First-principles data

With r2SCAN+U, we obtain for CeMnO(AsO₄) [C2/c, monoclinic] a c-axis hole effective mass of 25 m₀.